First-principles data

GaN with an a-La0.7Ti0.3ON0.43 overlayer was studied in r²SCAN with hybrid band edges (remark: a learned potential made the glass), where its hole barrier equals -0.713 eV. Within r²SCAN+SOC, holes in UK2GeO6 (P42/m) is found to have a Seebeck coefficient at 900 K (doping 1e+18 per cm³) of 775 μV/K, a Seebeck coefficient at 900 K (doping 1e+19 per cm³) of 576 μV/K, a Seebeck coefficient at 900 K (doping 1e+20 per cm³) of 378 μV/K and a Seebeck coefficient at 900 K (doping 1e+21 per cm³) of 180 μV/K.